Simulation summary

| compound | symmetry | case | method | remark | Zn–host binding energy for a single guest atom [eV] |
|---|---|---|---|---|---|
| Al₁₀Pd₂La | Fmmm, No. 69 | Zn interstitial defect | r2SCAN | with one Pd atom pushed out of its site, with the framework broken | -1.27 |